Calculated properties

compound & symmetry & theory & remark & unit-cell volume (2 atoms) [Å³] & volume per atom [Å³] \\
\hline
cubic neon (Ne) & Im-3m & HSE06+D3 & doubtful: two programs disagree under rVV10 & 36.25 & 18.13 \\